{"formula": "tetragonal SnAlSe2", "sg": "I4/mcm, #140", "case": "n-type carriers", "xc": "r2SCAN+SOC", "remark": "The undoped crystal's own electrons and holes change the coefficient by 10 μV/K or more up to 10²¹ per cm³ at 300 K, up to 10²¹ at 600 K and up to 10²¹ at 900 K, and the second set's often at heavier doping and lower temperature too. Those values hang on the overlap, and on giving electrons and holes the same relaxation time. r2SCAN can close a real gap. HSE06 gives these bands no gap", "Seebeck coefficient α for a doping density of 1e+18/cm³ at 900 K [μV K⁻¹]": -8, "Seebeck coefficient α for a doping density of 1e+19/cm³ at 900 K [μV K⁻¹]": -8, "Seebeck coefficient α for a doping density of 1e+20/cm³ at 900 K [μV K⁻¹]": -8, "Seebeck coefficient α for a doping density of 1e+21/cm³ at 900 K [μV K⁻¹]": -6}
{"formula": "Sr4Sn2Bi5", "sg": "P2/m", "case": "(001) surface, 9.9 Å film", "xc": "r²SCAN", "E_vac − EF [eV]": 3.70}
{"formula": "monoclinic Bi4ScY2La", "sg": "P2/m, #10", "xc": "r2SCAN+rVV10", "minimum scandium–bismuth bond distance d_min [Å]": 3.10, "minimum yttrium–bismuth bond distance d_min [Å]": 3.10, "minimum lanthanum–bismuth bond distance d_min [Å]": 3.21}
{"formula": "tetragonal Au3Ni", "sg": "I4/mmm, #139", "xc": "r²SCAN", "net magnetization [μB/atom]": 0.00}
{"formula": "trigonal Rb3HCl2", "sg": "P-3m1, #164", "xc": "PET-MAD-S 1.6+D3(BJ) (machine-learned potential)", "remark": "without LO-TO splitting", "highest Γ-point phonon frequency [cm-1]": 601}
{"formula": "CsMnScSe3", "sg": "Cmcm", "xc": "r2SCAN+rVV10", "minimum manganese–selenium bond distance d_min [Å]": 2.46, "minimum scandium–selenium bond distance d_min [Å]": 2.75, "minimum cesium–selenium bond distance d_min [Å]": 3.59}
{"formula": "monoclinic AlLaGe2O7", "sg": "P21/c, #14", "xc": "r²SCAN", "energy above the ground-state hull [meV/atom]": 2, "cohesive energy [eV per atom]": 5.86, "ρ_calc [g/cm3]": 5.12}
{"formula": "tetragonal Zn2GeTiP4", "sg": "I-4, #82", "xc": "SevenNet-0 (machine-learned potential)", "G_VRH [GPa]": 13.15, "Young's modulus E in the Hill approximation [GPa]": 36.86, "second-order elastic constant C11 [GPa]": 73.72, "second-order elastic constant C12 [GPa]": 56.61, "second-order elastic constant C13 [GPa]": 55.87, "second-order elastic constant C33 [GPa]": 80.17}